DFT results

BaNb(PO4)2 (space group C2/m, no. 12) was studied in DFT (r2SCAN), where its cell volume equals 351.4 Å³ and its number of atoms in the cell equals 24.

Within MACE-MPA-0 (machine-learned potential), NaBiTi2O6 (space group P4mm) (remark: doubtful: it relaxed to a cell whose proportions differ from the given one's by over 8%) is found to have a cell volume of 135.6 Å³ and a number of formula units Z of 1.

Within DFT (r2SCAN), RbBaI3 (space group R-3, no. 148) is found to have a unit cell volume (hexagonal axes) of 1682 Å³ and a number of formula units Z of 6.

spinel CdIn2O4 (space group Fd-3m) was studied in SevenNet-l3i5 (machine-learned potential), where its cell volume (56 atoms) equals 810.9 Å³.

Within DFT (PBE), Ru2N (space group R-3m, no. 166) is found to have a unit-cell volume (hexagonal axes) of 100.5 Å³ and a number of formula units Z of 3.

Ba3La2Ge2Se4 (space group R-3m, no. 166) was studied in r²SCAN+rVV10, where its cell volume (hexagonal axes) equals 1021 Å³ and its number of atoms in the cell equals 33.

Within PET-OMat-S+D3(BJ) (machine-learned potential), PdO2 (space group P63mc, no. 186) is found to have a cell volume V of 69.18 Å³ and a number of formula units Z of 2.

Within DFT (LDA), VRh (space group P2/m) is found to have a unit cell volume (6 atoms) of 77.75 Å³ and a volume per atom of 12.96 Å³.

Within AM05, Bi4As (space group I4/mmm, no. 139) is found to have a conventional cell volume (Z = 2) of 284.4 Å³.

Within DFT (r2SCAN), MoReAlSi3 (space group P42/mnm, no. 136) is found to have a cell volume V of 644.6 Å³, a number of formula units Z of 8 and a volume per atom of 13.43 Å³.

Within DFT (PBEsol), WRu3Ge4 (space group R3, no. 146) is found to have a unit cell volume (hexagonal axes, 24 atoms) of 344.4 Å³ and a volume per atom of 14.35 Å³.

PbSn4Te5 (space group C2/m, no. 12) was studied in DFT (PBEsol), where its volume of the unit cell (Z = 2) equals 631.3 Å³.

Within DFT (PBE), Ni5Al (space group P2/m, no. 10) is found to have a cell volume V of 135.2 Å³ and a number of formula units Z of 2.

PtAl4Pb (space group P4/mmm, no. 123) was studied in DFT (LDA), where its unit cell volume equals 118.7 Å³ and its number of atoms in the cell equals 6.

Within AM05, AuBSe2 (space group I-42d, no. 122) is found to have a unit cell volume (16 atoms) of 297.9 Å³.

Na3Cd2NpS6 (space group C2/m, no. 12) was studied in DFT (r2SCAN), where its cell volume (Z = 2) equals 518.2 Å³ and its volume per atom equals 21.59 Å³.